Simulation summary

| crystal | symmetry | case | theory | remark | result |
|---|---|---|---|---|---|
| stannite Cu2CdSnS4 | I-42m | nitrogen substitutional on sulfur | r2SCAN with HSE06 band edges | - | transition level above valence band (0/-1) 0.09 eV; transition level below conduction band (0/-1) 0.97 eV |
| BaNiO2 | Cmcm | nickel vacancy | HSE06 hybrid DFT | further charges may be stable | transition level above valence band (-1/-2) 0.52 eV; transition level below conduction band (-1/-2) 2.17 eV |
| monoclinic BaBiO3 | C2/m | nitrogen substitutional on oxygen, 8j site at (0.04, 0.26, 0.3) | HSE06 hybrid DFT | further charges may be stable | transition level above valence band (+1/-1) 0.55 eV; transition level below conduction band (+1/-1) 0.13 eV |
| Mg4SnSe6 | Cc | Se on Sn's site | r2SCAN+rVV10 with HSE06 band edges | - | transition level above valence band (+2/0) 1.14 eV; transition level below conduction band (+2/0) 1.54 eV; transition level above valence band (0/-1) 1.94 eV; transition level below conduction band (0/-1) 0.74 eV; transition level above valence band (-1/-2) 1.96 eV; transition level below conduction band (-1/-2) 0.72 eV |
| bixbyite In2O3 | Ia-3 | carbon substitutional on oxygen | r2SCAN meta-GGA | C_O(+6) may not be converged; the host may rearrange around C_O(+4) | transition level above valence band (+6/+4) 0.39 eV |
| ordered Hg0.25Cd0.75Cl2 | R-3m | cadmium vacancy | r2SCAN+rVV10 with HSE06 band edges | - | transition level above valence band (+1/0) 0.52 eV; transition level below conduction band (+1/0) 3.26 eV; transition level above valence band (-1/-2) 1.90 eV; transition level below conduction band (-1/-2) 1.88 eV |
| SrLaAsSe | R3m | fluorine substitutional on selenium | r2SCAN+rVV10 with HSE06 band edges | - | transition level above valence band (+1/0) 1.35 eV; transition level below conduction band (+1/0) 0.02 eV |
| LiN3 | C2/m | S on N's site, site 4i at 0.38 0 0.26 | HSE06 hybrid DFT | further charges may be stable | transition level above valence band (+1/0) 2.15 eV; transition level below conduction band (+1/0) 2.87 eV; transition level above valence band (0/-1) 2.81 eV; transition level below conduction band (0/-1) 2.21 eV |
| InTe | R3m | Br on Te's site, site 3a at 0 0 0.28 | r2SCAN+rVV10 with HSE06 band edges | - | transition level above valence band (+1/-1) 0.66 eV; transition level below conduction band (+1/-1) 0.35 eV |
| Sr2Ge3O8 | C2/m | O vacancy, site 8j at 0.09 0.22 0.88 | DD-RSH-CAM | further charges may be stable | transition level above valence band (+2/0) 4.14 eV; transition level below conduction band (+2/0) 2.33 eV |
| monoclinic HfO2 | P21/c | Ti on Hf's site next to interstitial F | HSE06 hybrid DFT | the host may rearrange around Ti_Hf–F_i(0); Ti_Hf–F_i can rearrange into a lower defect | transition level above valence band (0/-1) 1.32 eV; transition level below conduction band (0/-1) 4.37 eV |
| double perovskite Ba2MgMoO6 | - | dysprosium substitutional on barium | r2SCAN with HSE06 band edges | further charges may be stable; 4f levels left out | transition level above valence band (+1/0) 2.70 eV; transition level below conduction band (+1/0) 0.76 eV |
| KNaNdTaO5 | P4/nmm | oxygen vacancy, 8j site at (0.02, 0.02, 0.67) | HSE06 hybrid DFT | further charges may be stable; 4f levels left out | transition level above valence band (+2/0) 3.91 eV; transition level below conduction band (+2/0) 1.06 eV |
| MgSnP2 | I-42d | Sn vacancy | r2SCAN with HSE06 band edges | further charges may be stable | transition level above valence band (+2/+1) 0.49 eV; transition level below conduction band (+2/+1) 1.61 eV; transition level above valence band (+1/0) 0.59 eV; transition level below conduction band (+1/0) 1.51 eV; transition level above valence band (0/-2) 2.04 eV; transition level below conduction band (0/-2) 0.06 eV |
| ZnGa2GeN4 | I-42m | nitrogen vacancy | r2SCAN with HSE06 band edges | - | transition level above valence band (0/-1) 2.96 eV; transition level below conduction band (0/-1) 0.03 eV |
| Sr4Hf3SnO12 | P-1 | Sn vacancy | r2SCAN with HSE06 band edges | - | transition level above valence band (0/-3) 1.66 eV; transition level below conduction band (0/-3) 4.27 eV; transition level above valence band (-3/-4) 1.87 eV; transition level below conduction band (-3/-4) 4.06 eV |
| α-quartz SiO2 | - | germanium substitutional on silicon | PBE0 | - | transition level above valence band (0/-1) 7.60 eV |
| Sr3In2P4 | Pnnm | strontium antisite on the indium site | HSE06 hybrid DFT | - | transition level above valence band (0/-1) 0.02 eV; transition level below conduction band (0/-1) 1.31 eV |
| W2O3(PO4)2 | Pnma | interstitial Cu | r2SCAN with HSE06 band edges | further charges may be stable | transition level above valence band (+2/+1) 2.02 eV; transition level below conduction band (+2/+1) 1.94 eV; transition level above valence band (+1/0) 3.87 eV; transition level below conduction band (+1/0) 0.08 eV |
| Rb2Cu2TiS4 | P42/mcm | copper antisite on the titanium site | HSE06 hybrid DFT | - | transition level above valence band (0/-1) 0.79 eV; transition level below conduction band (0/-1) 1.85 eV; transition level above valence band (-1/-2) 1.61 eV; transition level below conduction band (-1/-2) 1.02 eV |
| orthorhombic SiSe2 | - | arsenic substitutional on selenium | r2SCAN+rVV10 with HSE06 band edges | - | transition level above valence band (+1/0) 0.37 eV; transition level below conduction band (+1/0) 2.25 eV; transition level above valence band (0/-1) 1.53 eV; transition level below conduction band (0/-1) 1.09 eV |
| ordered In0.125Al0.875N | Cm | dysprosium substitutional on indium | r2SCAN with HSE06 band edges | 4f levels left out | transition level above valence band (+1/0) 0.60 eV; transition level below conduction band (+1/0) 3.93 eV |
| hexagonal La2O3 | P-3m1 | yttrium substitutional on lanthanum next to a nitrogen substitutional on oxygen | r2SCAN meta-GGA | - | transition level above valence band (0/-1) 1.65 eV |
| Zn2SiO4-III | Pnma | interstitial hydrogen atom | HSE06 hybrid DFT | - | transition level above valence band (+1/-1) 4.44 eV; transition level below conduction band (+1/-1) 0.26 eV |
| Ta2Ni3S8 | Pbam | molybdenum substitutional on tantalum | r2SCAN with HSE06 band edges | further charges may be stable | transition level above valence band (+1/0) 0.88 eV; transition level below conduction band (+1/0) 0.21 eV |
| ordered Hf0.5Zr0.5O2 | Pc | tungsten substitutional on hafnium next to a gallium substitutional on hafnium, ordered mixed crystal | r2SCAN meta-GGA | some electrons of Ga_Hf–W_Hf(-4) may be the host's own; some electrons of Ga_Hf–W_Hf(-7) may be the host's own; Ga_Hf–W_Hf(-7) may not be converged; the host may rearrange around Ga_Hf–W_Hf(-7); a level of Ga_Hf–W_Hf may be missing | transition level above valence band (-4/-7) 4.58 eV |
| LaZnSbO | P4/nmm | magnesium substitutional on lanthanum | r2SCAN with HSE06 band edges | - | transition level above valence band (0/-1) 0.01 eV; transition level below conduction band (0/-1) 0.57 eV |
| AgCd2GaS4 | Pmn21 | Ga vacancy | r2SCAN with HSE06 band edges | further charges may be stable | transition level above valence band (-1/-2) 1.76 eV; transition level below conduction band (-1/-2) 0.46 eV; transition level above valence band (-2/-3) 1.84 eV; transition level below conduction band (-2/-3) 0.38 eV |
| zinc-blende Ge0.5Si0.5 | - | cobalt substitutional on germanium | r2SCAN with HSE06 band edges | - | transition level above valence band (+1/0) 0.03 eV; transition level below conduction band (+1/0) 1.07 eV; transition level above valence band (0/-1) 0.45 eV; transition level below conduction band (0/-1) 0.65 eV; transition level above valence band (-1/-2) 1.04 eV; transition level below conduction band (-1/-2) 0.06 eV |
| monoclinic BaSi2O5 | - | arsenic substitutional on silicon, 8f site at (0.07, 0.11, 0.77) | r2SCAN with HSE06 band edges | further charges may be stable | transition level above valence band (+1/-1) 3.58 eV; transition level below conduction band (+1/-1) 3.00 eV; transition level above valence band (-1/-3) 6.21 eV |
| NbRhGe | F-43m | germanium vacancy | HSE06 hybrid DFT | further charges may be stable | transition level above valence band (+2/+1) 0.68 eV; transition level below conduction band (+2/+1) 0.66 eV; transition level above valence band (+1/0) 0.84 eV; transition level below conduction band (+1/0) 0.50 eV; transition level above valence band (0/-1) 0.98 eV; transition level below conduction band (0/-1) 0.36 eV |
| ordered Ga0.75Al0.25N | Pm | nitrogen antisite on the aluminum site | r2SCAN with HSE06 band edges | - | transition level above valence band (-1/-2) 3.49 eV; transition level below conduction band (-1/-2) 0.23 eV |